Simulation summary

compound, symmetry, case, functional, remark, result
trigonal HoLi₃Sb₂(0001), "P3̄m1, No. 164", "outermost layer a half-occupied layer of Li, subsurface Li and Sb", r2SCAN, -, Δz of surface Li (positive away from the slab center) -0.48 Å
NiZr2S4, Fd-3m, -, r2SCAN, -, per-atom electron population of the occupied Ni(3d) states 8.9; centroid of the occupied Ni 3d PDOS (EF = 0) -1.11 eV; per-atom electron population of the occupied Zr(4d) states 2.7; per-atom electron population of the occupied S(3p) states 4.6; centroid of the occupied S 3p PDOS (EF = 0) -4.20 eV
rhombohedral La₂O₃, "R3̄c, No. 167", -, r2SCAN, -, mean onsite force constant of the lanthanum atoms 191 N/m; mean onsite force constant of the oxygen atoms 106 N/m
cubic BeCd₃S₄, "P4̄3m, No. 215", "Cd self-interstitial (Cdᵢ), in the growth that favours it most", r2SCAN with HSE06 band edges, further charges may be stable, formation energy ΔEf with the Fermi level at the center of the bandgap 1.59 eV
GaAl4As3Sb2, R3m, -, LDA, -, calculated band gap 0.60 eV
triclinic BaP₈, "P1̄, No. 2", -, r2SCAN, -, energy separation ΔE to the next valence band 0.41 eV
triclinic Ca₂InS₄, "P1̄, No. 2", -, HSE06, -, calculated minimum direct band gap 2.71 eV; bandgap calculated with spin–orbit coupling (SOC) 2.71 eV
monoclinic Br₆NpPd, "C2/m, No. 12", -, r2SCAN+rVV10, -, centre of gravity of the occupied Br 4p states with respect to the top of the valence band -2.23 eV